DFT results

Cs<sub>3</sub>Sc<sub>2</sub>AlSb<sub>3</sub>H<sub>3</sub> (R3) was studied in r2SCAN meta-GGA (remark: without LO-TO splitting), where its highest phonon wavenumber at q = 0 (without LO–TO splitting) equals 1632 1/cm.
TaPd<sub>6</sub>Al (P4/mmm) was studied in r2SCAN meta-GGA, where its E<sub>f</sub> equals -0.59 eV per atom.